Computed values

We ran r2SCAN+rVV10 shifted to the HSE06 gap on Sn$_2$PoSe$_6$ (C2/m) and found that its calculated onset above band gap is 0.70 eV, its onset of direct absorption at 10 per μm is 2.10 eV, its direct absorption at 589 nm is 10 per μm and its efficiency of an ideal solar cell 0.5 μm thick by direct absorption is 14.9 %.
When LiWF$_5$ (C2/c) is calculated with r2SCAN+U shifted to the HSE06 gap, the calculated onset above band gap is 1.69 eV, the onset of direct absorption at 10 per μm is 4.26 eV, the direct absorption at 589 nm is 0.00 per μm and the efficiency of an ideal solar cell 0.5 μm thick by direct absorption is 0.4 %.
When Ba2FeSe3 (Pnma) is calculated with r2SCAN+rVV10 shifted to the HSE06 gap, the calculated onset above band gap is 0.00 eV, the onset of direct absorption at 10 per μm is 2.53 eV, the direct absorption at 589 nm is 0.00 per μm and the efficiency of an ideal solar cell 0.5 μm thick by direct absorption is 11.2 %.
We ran r2SCAN shifted to the HSE06 gap on Na$_4$PaU$_3$N$_8$ (R$\bar{3}$m) and found that its calculated onset above band gap is 0.15 eV, its onset of direct absorption at 10 per μm is 4.37 eV, its direct absorption at 589 nm is 0.00 per μm and its efficiency of an ideal solar cell 0.5 μm thick by direct absorption is 7.2 %.